First-principles data

## rhombohedral ordered Sn0.25Si0.75 (R3m), -0.8% equibiaxial strain in (0001)
PBEsol on HSE06 bands with spin–orbit coupling results
out-of-plane component of the electron mobility μ_n under in-plane strain (300 K): 697.7 cm2/V·s